## double perovskite Ba2MgMoO6, point defect La_{Ba}
r²SCAN with HSE06 band edges results
remark: further charges may be stable
zero-phonon line for hole capture in charge state 0: 2.86 eV
Franck–Condon shift for hole capture at charge 0: 0.88 eV
average phonon energy for hole capture in charge state 0: 70 meV
lower bound on the electron–phonon coupling strength (Huang–Rhys S) for hole capture at defect charge 0: 12.5
classical energy barrier for hole capture by multiphonon emission at charge 0: 1.12 eV
emission maximum assuming radiative hole capture by a center of charge 0: 1.99 eV

## Sr2ZnP2 [Ibam], point defect V_{P}
r²SCAN+rVV10 with HSE06 band edges results
remark: further charges may be stable
no-phonon line energy for electron trapping by the defect in charge state +2: 1.14 eV
dFC (electron capture, initial charge state +2): 0.44 eV
average phonon energy ⟨ħω⟩ for electron trapping at a defect of charge +2: 20 meV
S (Huang–Rhys, lower bound) for e⁻ capture at q = +2: 22.2
classical nonradiative multiphonon (NMP) barrier for electron capture in charge state +2: 0.28 eV
luminescence peak if a centre of charge +2 captures an electron radiatively: 0.70 eV

## BiB2O4F [P32], Bi vacancy
r²SCAN with HSE06 band edges results
remark: further charges may be stable
no-phonon line energy for electron trapping by the defect in charge state -2: 3.64 eV
dFC (electron capture, initial charge state -2): 1.48 eV
average phonon energy ⟨ħω⟩ for electron trapping at a defect of charge -2: 112 meV
classical nonradiative multiphonon (NMP) barrier for electron capture in charge state -2: 0.80 eV
luminescence peak if a centre of charge -2 captures an electron radiatively: 2.17 eV
emission linewidth at 300 K for electron capture by the -2 charge state: 0.97 eV

## YScSe3 [C2/m], Sc vacancy, site 2d at 0 0.5 0.5
r²SCAN+rVV10 with HSE06 band edges results
remark: further charges may be stable
no-phonon line energy for electron trapping by the defect in charge state +1: 1.01 eV
dFC (electron capture, initial charge state +1): 0.70 eV
average phonon energy ⟨ħω⟩ for electron trapping at a defect of charge +1: 19 meV
S (Huang–Rhys, lower bound) for e⁻ capture at q = +1: 37.5
classical nonradiative multiphonon (NMP) barrier for electron capture in charge state +1: 0.03 eV